Task: estimate the r2SCAN result for Nb4CrS8 (P6_3/mmc, hexagonal).
Answer: constant-pressure heat capacity at 300 K 285 J/(mol K), specific heat (300 K) 0.419 kJ/(kg K) and molar electronic heat capacity C_e 3 J/(mol K)

Q: What does r2SCAN give for InCu2Ho2 (P4/mbm, tetragonal)?
A: The constant-pressure heat capacity at 300 K is 126.5 J/(mol K), the specific heat (300 K) is 0.221 kJ/(kg K) and the molar electronic heat capacity C_e is 2.5 J/(mol K).

Task: estimate the r2SCAN result for rutile-type RhO2.
Answer: constant-pressure heat capacity at 300 K 53.7 J/(mol K), specific heat (300 K) 0.397 kJ/(kg K) and molar electronic heat capacity C_e 1.2 J/(mol K)

Task: estimate the r2SCAN result for AgZr5Sb3 (P6_3/mcm, hexagonal).
Answer: constant-pressure heat capacity at 300 K 222.3 J/(mol K), specific heat (300 K) 0.239 kJ/(kg K) and molar electronic heat capacity C_e 3.6 J/(mol K)

Task: estimate the r2SCAN result for perovskite RuCaO3.
Answer: constant-pressure heat capacity at 300 K 103.0 J/(mol K), specific heat (300 K) 0.545 kJ/(kg K) and molar electronic heat capacity C_e 1.0 J/(mol K)